At the PET-MAD-S 1.6 (machine-learned potential) level, TiSe2 (P63/mmc) (remark: doubtful: it includes the strain energy of another functional's geometry) shows a structural energy difference relative to the R-3m form of 140.8 meV/atom.